DFT results

compound, system, functional, frequency at 50% cumulative lattice thermal conductivity for 100 nm grains [cm⁻¹], frequency at 90% cumulative lattice thermal conductivity for 100 nm grains [cm⁻¹]
taaffeite (Mg₃BeAl₈O₁₆), 300 K, r2SCAN, 144, 274